Computed values

- YCo4As2 (P42/mnm): DFT-r2SCAN cell volume V (14 atoms) 198.4 Å³
- sodium iodide (Fm$\bar{3}$m, cubic): SevenNet-l3i5 (machine-learned potential) cell volume V (8 atoms) 279.0 Å³
- bertrandite (Be$_{4}$Si$_{2}$O$_{7}$(OH)$_{2}$): PBE+D3 cell volume V 601.8 Å³, number of atoms in the cell 68
- Sr$_{3}$BeN$_{2}$O (P4/mmm, tetragonal): DFT-r2SCAN cell volume V 120.3 Å³, number of formula units Z 1
- Ba$_{2}$Zn (I4/mcm, tetragonal): DFT-HSE06 cell volume V 545.1 Å³, number of atoms in the cell 12, volume per atom 45.42 Å³
- Mn$_{2}$Fe$_{2}$N (Pmma, orthorhombic): MACE-MPA-0 (machine-learned potential) cell volume V 104.2 Å³, number of formula units Z 2
- Mg$_{2}$CdB$_{2}$ (R$\bar{3}$m, rhombohedral): r2SCAN+rVV10 cell volume V (hexagonal axes) 209.8 Å³, number of atoms in the cell 15, volume per atom 13.99 Å³
- TiIr (Cmmm): DFT-r2SCAN cell volume V 118.7 Å³, number of atoms in the cell 8
- α-beryllium bromide: PBEsol+D3 cell volume V 301.3 Å³, number of formula units Z 4
- defect chalcopyrite zinc thiogallate: DFT-r2SCAN cell volume V (14 atoms) 293.3 Å³, volume per atom 20.95 Å³
- SnReSe$_{2}$Te$_{2}$ (Pm, monoclinic): r2SCAN+rVV10 cell volume V (Z = 1) 154.6 Å³
- Hf$_{3}$TiGe$_{2}$ (Fmm2, orthorhombic): WC cell volume V 437.6 Å³, number of atoms in the cell 24